DFT results

* alpha-quartz SiO₂ (space group P3₂21, #154), complex of N at the O position and Al at the Si position: r2SCAN minimum energy found with respect to the nearest pair for charge -2 and defect–defect distance 3.53 Å -1.13 eV, minimum energy found with respect to the nearest pair for charge -2 and defect–defect distance 3.62 Å -1.28 eV
* diamond cubic Si, complex of a vacancy and As at a substitutional site: r2SCAN minimum energy found with respect to the nearest pair for charge +1 and defect–defect distance 3.85 Å 0.84 eV, minimum energy found with respect to the nearest pair for charge +1 and defect–defect distance 4.52 Å 0.88 eV, minimum energy found with respect to the nearest pair for charge +1 and defect–defect distance 5.45 Å 0.90 eV
* Ge-I, complex of Si at a substitutional site and N at a substitutional site: r2SCAN minimum energy found with respect to the nearest pair for charge +1 and defect–defect distance 4.01 Å 0.16 eV, minimum energy found with respect to the nearest pair for charge +1 and defect–defect distance 4.71 Å 0.11 eV, minimum energy found with respect to the nearest pair for charge +1 and defect–defect distance 5.68 Å 0.12 eV